Within r²SCAN, Y2Mg6Zr [P6/mmm] is found to have an electric field gradient V_zz at Zr of -10.9 ×10²¹ V/m², an electric field gradient asymmetry η at the zirconium nucleus of 0.00, a magnitude of C_Q(Zr) of 46.5 MHz and a highest nuclear quadrupole resonance frequency of zirconium of 14.0 MHz. Within MACE-MPA-0 (machine-learned potential), NiCu3Ag3Zn [Amm2] is found to have a volume per atom of 14 Å³ per atom.